Computed values

## trigonal Li₂ReI₆ (P3̄1m)
r2SCAN+rVV10 results
remark: not the ground state
magnetic moment per formula unit: 3.00 μB

## cubic DyNi₄In (F4̄3m)
DFT (PBE) results
remark: 4f moments left out
magnetic moment per formula unit: 0.00 μB